Calculated properties

1. PdFeSc2 (#123): r2SCAN meta-GGA real part ε_1 of the complex permittivity for 633 nm light -5.0, ε_2 at 633 nm 13
2. Nb3Ti3Ge2Si (#189): r2SCAN meta-GGA real part ε_1 of the complex permittivity for 633 nm light -5.5, ε_2 at 633 nm 32
3. Y2PdAl6Si4 (R-3m): r2SCAN meta-GGA real part ε_1 of the complex permittivity for 633 nm light 8.3, ε_2 at 633 nm 24
4. In4Se3S2 (#12): r2SCAN+rVV10 real part ε_1 of the complex permittivity for 633 nm light 4.2, ε_2 at 633 nm 2.1
5. Mg3Pd3Ga2 (Cmcm): r2SCAN meta-GGA real part ε_1 of the complex permittivity for 633 nm light -15, ε_2 at 633 nm 10
6. Pt2Co2Zr7 (#44): r2SCAN meta-GGA real part ε_1 of the complex permittivity for 633 nm light -3.0, ε_2 at 633 nm 22
7. Sn2PdRh (#26): r2SCAN meta-GGA real part ε_1 of the complex permittivity for 633 nm light -0.47, ε_2 at 633 nm 21
8. Zn2In (P63/mmc): r2SCAN meta-GGA real part ε_1 of the complex permittivity for 633 nm light -41, ε_2 at 633 nm 21
9. Ru2CaAsP (#107): r2SCAN meta-GGA real part ε_1 of the complex permittivity for 633 nm light 7.1, ε_2 at 633 nm 17
10. AlFe2Ca (#51): r2SCAN meta-GGA real part ε_1 of the complex permittivity for 633 nm light -3.4, ε_2 at 633 nm 17
11. In3Au2Mg3 (#189): r2SCAN meta-GGA real part ε_1 of the complex permittivity for 633 nm light -32, ε_2 at 633 nm 18
12. TiNb3Ga2 (Cmmm): r2SCAN meta-GGA real part ε_1 of the complex permittivity for 633 nm light 0.60, ε_2 at 633 nm 22
13. Ni2MgY2 (#127): r2SCAN meta-GGA real part ε_1 of the complex permittivity for 633 nm light -8.7, ε_2 at 633 nm 18
14. Ga2CuBa2 (#12): r2SCAN meta-GGA real part ε_1 of the complex permittivity for 633 nm light 1.1, ε_2 at 633 nm 13
15. TaGe2 (P4/nmm): r2SCAN meta-GGA real part ε_1 of the complex permittivity for 633 nm light 12, ε_2 at 633 nm 12
16. MoZrN (#129): r2SCAN meta-GGA real part ε_1 of the complex permittivity for 633 nm light 4.5, ε_2 at 633 nm 13